Calculated properties

copper(II) sulfide (No. 131) was studied in DFT (PBE), where its unit cell volume (Z = 2) equals 73.51 Å³ and its volume per atom equals 18.38 Å³.

Tb5Ge3C (No. 193) was studied in DFT (r2SCAN), where its volume of the conventional unit cell (18 atoms) equals 409.5 Å³.

Within DFT (r2SCAN), NaGaSbH (No. 156) is found to have a unit cell volume (Z = 1) of 86.24 Å³.

Within DFT (r2SCAN), TlAgF4 (No. 14) is found to have a unit cell volume of 182.3 Å³ and a number of atoms in the cell of 12.

WSSe (P-6m2) was studied in PET-OMAD-S+D3(BJ) (machine-learned potential), where its conventional cell volume equals 212.1 Å³ and its number of atoms in the cell equals 12.

Within DFT (PBEsol), zinc-blende CdTe (F-43m) is found to have a volume of the unit cell of 273.7 Å³ and a number of formula units Z of 4.

ScInN2 (No. 166) was studied in PET-OMAD-S (machine-learned potential), where its volume of the conventional unit cell (hexagonal axes, 12 atoms) equals 142.1 Å³ and its volume per atom equals 11.84 Å³.

Within PET-OMAD-S (machine-learned potential), Nb2WB6 (No. 166) is found to have a unit cell volume (hexagonal axes) of 241.5 Å³ and a number of atoms in the cell of 27.

Within MACE-MPA-0 (machine-learned potential), In2CuTiS4 (No. 38) is found to have a volume of the unit cell of 382.1 Å³ and a number of atoms in the cell of 16.

Within OFR2, ZrGaSi (No. 187) is found to have a cell volume of 50.49 Å³, a number of formula units Z of 1 and a volume per atom of 16.83 Å³.

NiPdGe (Pnma) was studied in DFT (r2SCAN), where its unit-cell volume (12 atoms) equals 160.8 Å³.

B4N2PAs (Imm2) was studied in PBE+D3(BJ), where its conventional cell volume equals 202.6 Å³, its number of formula units Z equals 2 and its volume per atom equals 12.66 Å³.

cubic strontium stannate was studied in PBEsol+D3(BJ), where its volume of the conventional unit cell (5 atoms) equals 65.67 Å³.

NbWMoS6 (No. 156) was studied in rVV10, where its unit cell volume (Z = 1) equals 169.9 Å³.

Within DFT (r2SCAN), LiInO2 (I41/amd) is found to have a volume of the unit cell of 174.5 Å³ and a number of atoms in the cell of 16.

GdSI (No. 59) was studied in r2SCAN+rVV10, where its unit cell volume (Z = 2) equals 209.3 Å³.